Computed values

Formula, Space group, Theory, Result
IrSbTe, P2_13, r2SCAN+D4, ΔHf -0.49 eV per atom
Na2CuTaSe4, I222, HSE, magnetic moment per atom 0.00 μ_B/atom